Simulation summary

formula	space group	functional	remark	magnetic moment per atom [μ_B/atom]
Fe2 In1 Ir1 O6	P-3m1	r²SCAN	-	0.00
beta-magnesium molybdate	-	r²SCAN0	-	0.00
Mo1 Si1 Tb1	Pmmn	PBEsol	4f moments left out	0.00
η-W₃Co₃C	-	r²SCAN	-	0.71